Mg₈Cd₈Zn₁₅SnTe₃₂ [P-4] was studied in HSEsol, where its unit cell volume equals 1990 Å³, its number of atoms in the cell equals 64 and its volume per atom equals 31.10 Å³. Ti₄Au₃Al₂ [C2/m] was studied in r²SCAN, where its unit cell volume (Z = 2) equals 298.1 Å³. RbLaSnBr₆ [P312] was studied in r2SCAN+SOC, where its unit cell volume (Z = 1) equals 376.4 Å³. Hf₂Zr₄TiVN₄ [Imm2] was studied in HSE, where its unit cell volume equals 349.4 Å³ and its number of atoms in the cell equals 24. CoMoSi₄ [P4/mmm] was studied in MACE-MPA-0 (machine-learned potential), where its unit cell volume equals 75.25 Å³ and its number of formula units Z equals 1. Within GGA-PBE, Te [I4/mcm] is found to have a unit cell volume (32 atoms) of 1251 Å³ and a volume per atom of 39.08 Å³. Within LDA, Ca₃CdF₈ [Pm-3m] is found to have a unit cell volume (Z = 1) of 150.1 Å³ and a volume per atom of 12.51 Å³. Within CHGNet 0.3.0 (machine-learned potential), cubic Co₃O₄ is found to have a unit cell volume of 542.2 Å³ and a number of formula units Z of 8. Within r2SCAN+D3(BJ), Zr2Se3Te [C2/m] is found to have a unit cell volume of 651.0 Å³ and a number of formula units Z of 4. Within LDA, Zn₂MoO₄(TeO₃) [P2₁] is found to have a unit cell volume (Z = 2) of 291.5 Å³. Ni₆Ge₂P [P-62m] was studied in GGA-PBEsol, where its unit cell volume equals 102.2 Å³ and its number of formula units Z equals 1. VN [I4/mmm] was studied in r²SCAN, where its unit cell volume (4 atoms) equals 35.72 Å³.